Compound & Space group & Case & Functional & Remark & Result \\
\hline
UPdIn & P31m & V_{In}^0, 27-atom simulation cell, with respect to the elemental phases & DFT-HSE06 & doubtful: it includes the strain energy of another functional's geometry & ΔEf 2.9 eV \\
BaCaMo2O8 & I-4 & - & DFT-PBEsol & doubtful & average electron effective mass 2.24 m0 \\
Sc4AsP2S & P2/m & - & DFT-r2SCAN & - & imaginary dielectric function ε2 (interband only) at 3 eV 11; imaginary dielectric function ε2 (interband only) at 5 eV 9.3 \\
RhNi3Cu4 & I4/mmm & - & WC & - & total magnetic moment per atom 0.2 μ_B/atom \\
Te2SO7 & Pmn2_1 & - & r²SCAN+D4 & - & K0 36 GPa \\
SbAlF6 & R-3 & same cell size and shape as IrAlF6 & HSE06+BSE & - & binding energy of the first direct exciton 0.952 eV; lowest dipole-allowed exciton energy 4.651 eV; refractive index n at 589 nm with electron-hole interaction 1.774 \\
NiGeS & Pca2_1 & - & DFT-r2SCAN & - & formation enthalpy -0.4 eV per atom \\
orthorhombic BaSi2 & Pnma & -3% uniaxial strain along [010], other dimensions held & DFT-PBEsol & - & lowest zone-center optical phonon frequency (negative if imaginary) 54.68 cm⁻¹ \\
YCuAl & P-62m & - & DFT-r2SCAN & - & K0 88 GPa \\
Pt7Co & I4/mmm & - & WC & not the ground state & N(E) within ~0.4 eV of EF 1.438 states/eV per atom; maximum site-projected spin moment 2.048 μB \\
Y2Pd4InAl & P-3m1 & - & DFT-r2SCAN & - & intraband plasma frequency 5.06 eV; root mean square (RMS) electron velocity on the Fermi surface 5.94 ×10⁵ m/s; electrical resistivity times electron MFP 12.3 ×10⁻¹⁶ Ω m²; smallest principal plasma frequency 3.99 eV; largest intraband plasma frequency 5.51 eV; ρ0λ along the best axis 10.5 ×10⁻¹⁶ Ω m² \\
BiRuSiO5 & C2/c & - & DFT-r2SCAN & - & maximum local magnetic moment 0.49 μB; spontaneous magnetization 0.00 T; lowest energy among non-FM spin configurations, referenced to FM -108 meV per magnetic atom \\
Ga3AlN4 & Cm & - & DFT-r2SCAN & - & specific heat capacity at 300 K 0.466 J/(g K) \\
Cu3Mg3(AsO4)4 & P2_1/c & - & r²SCAN shifted to the HSE06 gap & - & long-wavelength limit of the optical refractive index n∞ 1.77; high-frequency dielectric constant 3.13; index of refraction at 589 nm 1.80; birefringence Δn at long wavelengths 0.097; refractive-index anisotropy at 589 nm 0.112; Abbe number 31 \\
bismuth selenochloride & P2_1/m & - & RPA@r²SCAN & - & formation enthalpy -0.7 eV per atom \\
HoCuIn & P-62m & - & DFT-r2SCAN & 4f moments left out & total magnetic moment per atom 0.0 μ_B/atom \\
calcium thiogallate & I422 & - & MS2 & - & formation enthalpy -1.2 eV per atom \\
Dy3Ni13B2 & P6/mmm & - & DFT-r2SCAN & - & pressure derivative of the highest mode frequency 4.8 cm-1/GPa; Gruneisen parameter of the highest phonon mode 1.29; minimum phonon Gruneisen parameter with a low-frequency cutoff of 50 cm-1 -0.3; elastic bulk modulus 172 GPa \\
Ba3In3Al2 & Cmcm & - & DFT-r2SCAN & - & imaginary dielectric function ε2 (interband only) at 3 eV 12; imaginary dielectric function ε2 (interband only) at 5 eV 4.1 \\
ScHf2As3 & C2/m & - & DFT-r2SCAN & - & bare conduction-electron plasma energy Ep 3.07 eV; lowest principal unscreened plasma frequency 2.58 eV; lowest plasmon energy 19.04 eV; αs (opaque sample) 56 %; luminous transmittance of a 10 nm thick film 39 %; hyperbolic bandwidth 0.00 eV \\
RbAu4In2 & I4/mcm & - & DFT-r2SCAN & - & shear modulus of elasticity 19.6 GPa; Young modulus 53.5 GPa; transverse contraction ratio 0.36; ρ_calc 11 g/cm³; hydrostatic bulk modulus 57.4 GPa; universal anisotropy 1.1 \\
Bi2MoO6 (100) (Pca2_1) on an Y2MoO6 (010) (C2/c) substrate & - & - & r²SCAN+rVV10 & - & work of separation per unit area 1.78 J/m²; minimum distance across the interface d_min 2.17 Å; interface dipole potential step ΔV -0.230 eV \\
GaAl3B2N6 & P3m1 & - & WC & - & directionally averaged hole effective mass (harmonic mean) 0.804 m0 \\
beta-silicon nitride & - & nearest-neighbor B_{Si}–Ge_{Si} pair & PBE0 & some electrons of B_Si–Ge_Si(-3) may be the host's own & trap level Et − Ev (-1/-3) 5.56 eV \\
SbO(AsO4) & P2_12_12_1 & O_{i} & r²SCAN with HSE06 band edges & further charges may be stable & zero-phonon line for hole capture in charge state +1 2.19 eV; reorganization energy for hole capture by the q = +1 defect 1.36 eV; average phonon energy for hole capture in charge state +1 80 meV; lower limit of the Huang-Rhys parameter for hole capture at q = +1 16.9; classical hole capture barrier (q = +1) 0.13 eV; Eem (radiative h⁺ capture, initial charge +1) 0.83 eV \\
RuIrPdPt & P4mm & - & DFT-r2SCAN & - & main component Vzz of the EFG tensor at Ru -1.62 ×10²¹ V/m²; η of the EFG at Ru 0.00; absolute value of eQV_zz/h at the ruthenium nucleus 18.0 MHz; highest Ru NQR frequency 5.39 MHz; main component Vzz of the EFG tensor at Pd 2.61 ×10²¹ V/m²; η of the EFG at Pd 0.00 \\
CsHS3 & P21 & - & r²SCAN+rVV10 & - & density of states effective mass for electrons 1.1 m0; Nc at 300 K 3e+19 cm^-3; ΔE to next CB 0.71 eV; hole effective mass mp* 3.2 m0; effective hole mass for density of states calculations 6.2 m0; effective DOS Nv (T = 300 K) 3.9e+20 cm^-3 \\
BaYMnTe4 & P2_1/m & - & r²SCAN+rVV10 & - & volume per atom 32 A^3/atom \\
Fe3Pt12Cu & P4/mmm & - & DFT-r2SCAN & - & iron 3d occupation number per atom 6.4; normalized first moment of the occupied Fe 3d projected density of states about EF -4.19 eV; platinum 5d occupation number per atom 9.0; normalized first moment of the occupied Pt 5d projected density of states about EF -3.64 eV; copper 3d occupation number per atom 9.7; normalized first moment of the occupied Cu 3d projected density of states about EF -2.24 eV \\
NbSI2 & P1 & - & r²SCAN+rVV10 & - & K0 23 GPa \\
Ga5P4As & I-4 & - & DFT-PBEsol & - & long-wavelength refractive index n∞ averaged over polarisation directions 3.338 \\
CoRuGaGe & F-43m & - & DFT-r2SCAN & - & K0 196 GPa \\